First-principles data

[r2SCAN+rVV10] CoTh₂Br₂ (C2/m, #12): mean Bader charge (Co) = -1.80 e, mean Bader charge (Th) = 1.60 e, mean Bader charge (Br) = -0.70 e
[r2SCAN] La₃Ni₂Sn₄ (C2/m, #12): absorption of a small sphere in water (400 to 700 nm) = 16 μm²/μm³, absorption of a small sphere in water (700 to 1350 nm) = 6.7 μm²/μm³
[PBEsol+DMFT at 600 K with no U on the anions] BaFeF₄ (Cmc2₁, #36), double counting: following, bands: pbesol, kelvin: 600: magnetic ions' share of the states at the poorer edge of the gap by DMFT, taken as 0 if there is no gap or a wide band sets it = 48 %
[PBEsol] SrMoAsO₆ (P312, #149): elastic constant C33 = 106.6 GPa, elastic constant C44 = 35.09 GPa, Poisson's ratio (Hill average) = 0.313, longitudinal speed of sound in a polycrystal = 5.692 km/s, transverse speed of sound in a polycrystal = 2.969 km/s, elastic Debye temperature = 417.0 K
[r2SCAN+rVV10] CeAg₃Te₃ (R3̄, #148): energy above hull = 12 meV/atom, cohesive energy = 3.73 eV/atom, density = 7.11 g/cm³
[PBEsol] CuNb₂Sb₃ (P4̄m2, #115) (remark: without LO-TO splitting): top optical phonon = 229 cm⁻¹
[r2SCAN+rVV10 with HSE06 band edges] Ge₄Te₃Se (R3m, #160), terbium substituting for germanium, 9b site (0.16, 0.84, 0.33), under growth conditions most favorable to the defect: formation energy with Fermi level in mid gap = 0.79 eV
[r2SCAN] BaRhIrO₆ (P312, #149), (101̄0)-oriented surface, terminated by a half layer of BaO₂ over Rh: work function = 4.62 eV
[r2SCAN+U] Tutton salt Cs₂Fe(SO₄)₂·6H₂O: shear modulus = 8.7 GPa, Young's modulus = 23.5 GPa, Poisson ratio = 0.35, density = 2.82 g/cm³, hydrostatic bulk modulus = 25.4 GPa, universal anisotropy index = 0.84 [experiment: density 2.791 g/cm³ (293 K)]
[r2SCAN + SOC] Y2O2(CN2) (P-3m1), holes: Seebeck coefficient at 300 K (doping 1e+18 per cm³) = 750 μV/K, Seebeck coefficient at 300 K (doping 1e+19 per cm³) = 552 μV/K, Seebeck coefficient at 300 K (doping 1e+20 per cm³) = 353 μV/K, Seebeck coefficient at 300 K (doping 1e+21 per cm³) = 155 μV/K
[HSE06] Ca₂CdO₂Cl₂ (C2/m, #12): calculated band gap = 4.88 eV
[SevenNet-l3i5 (machine-learned potential)] LaScCN₂O₂ (P3m1, #156): energy of formation = -2.06 eV per atom
[HSEsol] Li2SeBr6 (P42/mnm): calculated band gap = 2.30 eV
[r2SCAN] MgZnRhO₄ (Imma, #74), (011)-oriented surface, terminated by a half layer of Rh over Zn: surface energy = 2.14 J/m²
[HSE06] YAgCdF6 (P-6): calculated least direct gap = 4.49 eV, calculated band gap with spin-orbit coupling = 4.15 eV
[r2SCAN] Ag3Au3TaNbS8 (C222): mean electronic relative permittivity = 5.467, long-wavelength refractive index (mean over directions) = 2.338
[PBEsol+DMFT at 600 K] AlTi₄N₃ MAX phase: magnetic ions' share of the states at the poorer edge of the gap by DMFT, taken as 0 if there is no gap or a wide band sets it = 0.00 %
[r2SCAN] BaPd₁₂B₆ (R3̄m, #166): resistivity times mean free path along worst axis = 22.0 ×10⁻¹⁶ Ω m²
[r2SCAN] SrPd2AsP (I4mm): plasma frequency = 4.86 eV, rms Fermi velocity = 6.78 ×10⁵ m/s, resistivity times mean free path = 14.3 ×10⁻¹⁶ Ω m², lowest plasma frequency = 4.37 eV, highest plasma frequency = 5.72 eV, resistivity times mean free path along best axis = 10.9 ×10⁻¹⁶ Ω m²
[r2SCAN] TaVW3 (Cmcm): elastic constant (C11) = 389 GPa, elastic constant (C12) = 188 GPa, elastic constant (C13) = 229 GPa, elastic constant (C22) = 440 GPa, elastic constant (C23) = 187 GPa, elastic constant (C33) = 380 GPa
[r2SCAN+rVV10] Cs₃Ag₂HgCl₉ (P3̄m1, #164): nearest neighbours (Ag–Cl) = 2.55 Å, nearest neighbours (Hg–Cl) = 2.62 Å, nearest neighbours (Cs–Cl) = 3.64 Å
[r2SCAN+rVV10] La₂GeI₂ (P3̄m1, #164): mean Bader charge (La) = 1.64 e, mean Bader charge (Ge) = -1.91 e, mean Bader charge (I) = -0.69 e
[r2SCAN+rVV10] P42/mnm MoO2(100) on P42/mnm MgTa2O6(101): shortest distance across = 1.89 Å, interface dipole = 1.22 eV
[r2SCAN] LaCuO₃ (Pbcm, #57): bulk modulus = 127 GPa
[phonons at Γ and the response to a field (r2SCAN+rVV10)] Cd₃Se₂S (Cc, #9): static permittivity, as AMSET was given it = 9.6, polar phonon's effective energy = 29 meV
[r2SCAN] BaPtZn₃ (Cmcm, #63): plasma frequency = 3.70 eV, rms Fermi velocity = 5.19 ×10⁵ m/s, resistivity times mean free path = 20.6 ×10⁻¹⁶ Ω m², lowest plasma frequency = 2.29 eV, highest plasma frequency = 4.66 eV, resistivity times mean free path along best axis = 14.1 ×10⁻¹⁶ Ω m²
[PBEsol] Hf3WN6 (Cmc21) (remark: doubtful): hole mass (harmonic mean over directions) = 1.442 m_e
[MACE-MPA-0 (machine-learned potential)] Ti₄NbN₅ (I4/mmm, #139) (remark: without LO-TO splitting): top optical phonon = 536 cm⁻¹
[HSE06] CaAg₂GaF₈ (P2/m, #10): sizes of the largest moments within atomic spheres (Ag) = 0.33 μB, sizes of the largest moments within atomic spheres (F) = 0.12 μB
[r2SCAN] Ca₃RuO₆ (R3̄, #148): vibrational free energy (50 K) = 61 meV/atom, vibrational free energy (100 K) = 60 meV/atom, vibrational free energy (200 K) = 52 meV/atom, vibrational free energy (298 K) = 36 meV/atom, vibrational free energy (600 K) = -51 meV/atom, vibrational free energy (1000 K) = -222 meV/atom
[r2SCAN+rVV10] TaRe5Te8 (P1): net moment = 0.00 μB per atom
[r2SCAN] Ni₂InSe₂S (Cc, #9): energy of formation = -0.45 eV per atom